Calculated properties

We ran DFT-r2SCAN on Sn₂Sr₄N (#141) and found that its distance between the nearest strontium and nitrogen atoms is 2.52 Å and its distance between nearest tin atoms is 3.47 Å. We ran DFT-HSE06 on AuCsI₂Br₂ (#14) and found that its theoretical bandgap energy is 1.67 eV. When MnYF₇ (#14) is calculated with r²SCAN+U, the largest magnetic moment from the spin density integrated over an atomic sphere is 2.47 μ_B and the ΔE (lowest non-altermagnetic order minus lowest altermagnetic order) is -0.4 meV per magnetic atom. When Cu₃Sc₂Sb₃ (#44) is calculated with DFT-r2SCAN, the bulk elastic modulus is 83 GPa. When Al₂ZnCu₄Mg (#123) is calculated with DFT-r2SCAN, the ωp is 7.66 eV, the rms electron group velocity at EF is 12.7 ×10⁵ m/s, the electrical resistivity times electron MFP is 10.8 ×10⁻¹⁶ Ω m², the minimum unscreened plasma frequency is 7.31 eV, the Drude plasma energy (maximum over directions) is 7.83 eV and the figure of merit ρλ along the optimal transport axis is 10.3 ×10⁻¹⁶ Ω m². We ran DFT-r2SCAN on KV₂O₁₃I₃ (#46) and found that its electron effective mass along the a axis is 2.1 m₀, its me* along b is 5.3 m₀ and its me*[001] is 8.7 m₀. We ran r²SCAN+rVV10 on ZrTe₅ (010) covered by PtTe (0001) and found that its work of separation (WoS) is 0.24 J m⁻², its smallest cross-interface atomic separation is 3.72 Å and its interfacial contact potential is 0.29 eV. We ran DFT-r2SCAN on Ca4Ni3In16 (P4/mmm) and found that its resistivity–mean free path product along the worst axis is 27.1 ×10⁻¹⁶ Ω m². When Al₂TeSe₄ (#87) (temperature: 300, mass of: Al, mass: 114.8) is calculated with Boltzmann equation in r²SCAN+rVV10, with Al's mass set to 114.8, the share of κ_lat due to interband phonon tunnelling at 300 K (r2SCAN, Boltzmann equation, mass substitution on one element) is 1.53 %, the Γ_4ph/Γ_total of heat-carrying phonons at 300 K (r2SCAN, BTE, mass of one element changed) is 6.9 %, the Λ50 at 300 K (phonon BTE, r2SCAN, mass of one element changed) is 59.1 nm, the κL along a at 300 K (BTE, r2SCAN, one element's mass modified) is 4.09 W/m·K, the κl,b (300 K, BTE, r2SCAN, mass substitution on one element) is 4.09 W/m·K and the κL along c at 300 K (r2SCAN BTE, mass of one atomic species changed) is 6.55 W/m·K. We ran HSE06 + SOC on holes in the valence band of Ga₂Mg₂CaN₄ (#8) and found that its S (600 K, doping 1e+18 cm⁻³) is 798 μV/K, its S (600 K, doping 1e+19 cm⁻³) is 600 μV/K, its S (600 K, doping 1e+20 cm⁻³) is 402 μV/K and its S (600 K, doping 1e+21 cm⁻³) is 207 μV/K. When Ga₃Zn (#123) is calculated with DFT-r2SCAN, the unscreened Drude plasma energy is 11.99 eV, the unscreened plasma energy (minimum over polarisation directions) is 11.49 eV, the lowest plasmon energy ħω_pl is 13.53 eV, the quasi-static Q_LSPR (−ε1/ε2) at 633 nm is 2.4, the solar absorptance αs (opaque) is 9 % and the luminous transmittance of a 10 nm thick film is 10 %. We ran PET-MAD, in a cluster expansion on structures that the potential relaxed and DFT didn't on Ta₃ZrC₄ (#65) (pair: Ta Zr) and found that its antisite fraction at 1000 K from an MLIP-based cluster expansion is 75 % and its cluster-expansion ordering energy based on a machine-learned interatomic potential is -2 meV/atom. We ran DFT-r2SCAN on PbSnRh₁₀ (#12) (+1% axial strain in the [100] direction) and found that its mean density of states in a window of roughly ±0.4 eV centred on EF is 1.190 states/eV per atom, its strain energy Es is 1.019 meV/atom and its stress along the uniaxial loading direction (positive for tension) is 1.996 GPa. We ran r²SCAN+rVV10 on P63mc MoN(10-10) on Pa-3 CuS2(100) and found that its work of separation (WoS) is 1.89 J m⁻², its smallest cross-interface atomic separation is 1.72 Å and its interfacial contact potential is -1.00 eV. When Ga₂Ru₄MnMg (#123) is calculated with r²SCAN+rVV10 (remark: doubtful), the heat of formation is -0.23 eV/atom. We ran DFT-r2SCAN on Sn₂In₃PtCa₃ (#189) and found that its density of electronic states at εF is 0.26 per eV per atom.